Simulation summary

r2SCAN+rVV10 predicts that C9H10O2 in P21 has a mean net atomic charge of C from Bader analysis of 0.16 e, a mean net atomic charge of H from Bader analysis of 0.11 e and a mean net atomic charge of O from Bader analysis of -1.25 e.
r2SCAN+rVV10 predicts that Rb3InSe3 in C2/m has a mean net atomic charge of Rb from Bader analysis of 0.80 e, a mean net atomic charge of In from Bader analysis of 1.07 e and a mean net atomic charge of Se from Bader analysis of -1.16 e.
DFT (r2SCAN) predicts that Ca2Rh5Ge4 in Fmmm has a mean net atomic charge of Ca from Bader analysis of 1.46 e, a mean net atomic charge of Rh from Bader analysis of -0.70 e and a mean net atomic charge of Ge from Bader analysis of 0.15 e.
DFT (r2SCAN) predicts that Mg3Pt4Zr in Pmma has a mean net atomic charge of Mg from Bader analysis of 1.62 e, a mean net atomic charge of Zr from Bader analysis of 1.81 e and a mean net atomic charge of Pt from Bader analysis of -1.67 e.
DFT (r2SCAN) gives In4Sc in I4/m a mean net atomic charge of Sc from Bader analysis of 1.39 e and a mean net atomic charge of In from Bader analysis of -0.35 e.
r2SCAN+U predicts that CrMnO12P3Ti in R3c has a mean net atomic charge of Mn from Bader analysis of 1.63 e, a mean net atomic charge of Cr from Bader analysis of 2.02 e, a mean net atomic charge of Ti from Bader analysis of 2.49 e, a mean net atomic charge of P from Bader analysis of 3.91 e and a mean net atomic charge of O from Bader analysis of -1.49 e.
DFT (r2SCAN) gives Al3Ca2Ru in P63/mmc a mean net atomic charge of Ca from Bader analysis of 1.29 e, a mean net atomic charge of Ru from Bader analysis of -3.10 e and a mean net atomic charge of Al from Bader analysis of 0.17 e.
DFT (r2SCAN) predicts that Al2Co7Sc3 in R-3m has a mean net atomic charge of Sc from Bader analysis of 1.53 e, a mean net atomic charge of Co from Bader analysis of -1.07 e and a mean net atomic charge of Al from Bader analysis of 1.46 e.
r2SCAN+rVV10 gives Br12La7Tc in R-3 a mean net atomic charge of La from Bader analysis of 1.58 e, a mean net atomic charge of Tc from Bader analysis of -2.21 e and a mean net atomic charge of Br from Bader analysis of -0.74 e.
DFT (r2SCAN) gives AcNpO5 in Immm a mean net atomic charge of Ac from Bader analysis of 2.40 e, a mean net atomic charge of Np from Bader analysis of 2.97 e and a mean net atomic charge of O from Bader analysis of -1.07 e.
r2SCAN+rVV10 gives BiCdRbSe3 in P21/m a mean net atomic charge of Rb from Bader analysis of 0.82 e, a mean net atomic charge of Bi from Bader analysis of 1.15 e, a mean net atomic charge of Cd from Bader analysis of 0.71 e and a mean net atomic charge of Se from Bader analysis of -0.89 e.
DFT (r2SCAN) gives RbPdCr2O8 in P-3 a mean net atomic charge of Rb from Bader analysis of 0.91 e, a mean net atomic charge of Pd from Bader analysis of 1.51 e, a mean net atomic charge of Cr from Bader analysis of 2.17 e and a mean net atomic charge of O from Bader analysis of -0.85 e.
DFT (r2SCAN) predicts that Cr13V3 in Amm2 has a mean net atomic charge of V from Bader analysis of 0.40 e and a mean net atomic charge of Cr from Bader analysis of -0.09 e.
DFT (r2SCAN) gives AuCu2S4Si in I-42m a mean net atomic charge of Cu from Bader analysis of 0.60 e, a mean net atomic charge of Au from Bader analysis of 0.26 e, a mean net atomic charge of Si from Bader analysis of 2.63 e and a mean net atomic charge of S from Bader analysis of -1.02 e.
r2SCAN+rVV10 gives As2Cs3Cu3 in R-3m a mean net atomic charge of Cs from Bader analysis of 0.71 e, a mean net atomic charge of Cu from Bader analysis of -0.04 e and a mean net atomic charge of As from Bader analysis of -1.00 e.
r2SCAN+U gives CoFeKO8P2 in P21/c a mean net atomic charge of K from Bader analysis of 0.90 e, a mean net atomic charge of Co from Bader analysis of 1.47 e, a mean net atomic charge of Fe from Bader analysis of 2.00 e, a mean net atomic charge of P from Bader analysis of 3.88 e and a mean net atomic charge of O from Bader analysis of -1.52 e.
DFT (r2SCAN) gives FeIr8Rh2 in C2/m a mean net atomic charge of Fe from Bader analysis of 0.87 e, a mean net atomic charge of Rh from Bader analysis of 0.11 e and a mean net atomic charge of Ir from Bader analysis of -0.14 e.
DFT (r2SCAN) predicts that FeRh5Ti4 in P4/mmm has a mean net atomic charge of Ti from Bader analysis of 1.48 e, a mean net atomic charge of Fe from Bader analysis of 0.46 e and a mean net atomic charge of Rh from Bader analysis of -1.27 e.
DFT (r2SCAN) predicts that Nb3TeS in P21/m has a mean net atomic charge of Nb from Bader analysis of 0.66 e, a mean net atomic charge of Te from Bader analysis of -0.82 e and a mean net atomic charge of S from Bader analysis of -1.16 e.
DFT (r2SCAN) gives Ca2Zn in I4/mcm a mean net atomic charge of Ca from Bader analysis of 1.16 e and a mean net atomic charge of Zn from Bader analysis of -2.33 e.
DFT (r2SCAN) gives AgZrF5 in Immm a mean net atomic charge of Ag from Bader analysis of 0.84 e, a mean net atomic charge of Zr from Bader analysis of 2.88 e and a mean net atomic charge of F from Bader analysis of -0.75 e.
DFT (r2SCAN) predicts that La3Ru2 in R-3c has a mean net atomic charge of La from Bader analysis of 1.07 e and a mean net atomic charge of Ru from Bader analysis of -1.60 e.
DFT (r2SCAN) predicts that GaGe2NiSr in I-4m2 has a mean net atomic charge of Sr from Bader analysis of 1.35 e, a mean net atomic charge of Ni from Bader analysis of -0.26 e, a mean net atomic charge of Ga from Bader analysis of 0.20 e and a mean net atomic charge of Ge from Bader analysis of -0.64 e.
DFT (r2SCAN) predicts that InMgNiPt in F-43m has a mean net atomic charge of Mg from Bader analysis of 1.62 e, a mean net atomic charge of Ni from Bader analysis of -0.43 e, a mean net atomic charge of Pt from Bader analysis of -1.69 e and a mean net atomic charge of In from Bader analysis of 0.51 e.